Calculated properties

[r2SCAN] Zr6C5 (C2/m): unit cell volume (22 atoms) = 315.5 Å³
[r2SCAN] RuSi2 (Fm-3m): unit cell volume (Z = 4) = 178.9 Å³
[PET-MAD-S 1.6+D3(BJ) (machine-learned potential)] B2NP (Amm2): unit cell volume (Z = 2) = 83.84 Å³
[r2SCAN] orthorhombic NiSO4 (Cmcm): unit cell volume (Z = 4) = 254.9 Å³
[SevenNet-0 (machine-learned potential)] tetragonal Sr3HfTiO7 (I4mm): unit cell volume = 340.0 Å³, number of formula units Z = 2
[PBE] simple cubic Ge (Pm-3m): unit cell volume (1 atom) = 19.87 Å³
[r²SCAN0+SOC] monoclinic Rb2KInI4 (P2/m): unit cell volume = 376.3 Å³, number of atoms in the cell = 8
[r2SCAN] orthorhombic RbSb (P2_12_12_1): unit cell volume = 694.9 Å³, number of atoms in the cell = 16
[HSE06] Li2Be(CN2)2 (I-42d): unit cell volume (Z = 4) = 444.6 Å³
[PET-MAD-S 1.6+D3(BJ) (machine-learned potential)] trigonal CsSnTlCl6 (P312): unit cell volume (9 atoms) = 329.4 Å³
[LDA] hexagonal Ti4HfSiN2 (P-6m2): unit cell volume = 103.3 Å³, number of formula units Z = 1
[r2SCAN] cubic Sr4Be3Si20 (Pm-3n): unit cell volume = 1052 Å³, number of formula units Z = 2
[PBEsol] HfZrNb3MoN6 (Amm2): unit cell volume = 256.4 Å³, number of formula units Z = 2
[r2SCAN] tetragonal Ba2TaMoO6 (P4/mmm): unit cell volume = 137.4 Å³, number of formula units Z = 1
[r2SCAN] Sc2CoCuGa4 (Amm2): unit cell volume (16 atoms) = 248.0 Å³, volume per atom = 15.50 Å³
[r²SCAN+U] tetragonal Ba2FeVO5 (I4mm): unit cell volume (Z = 2) = 260.6 Å³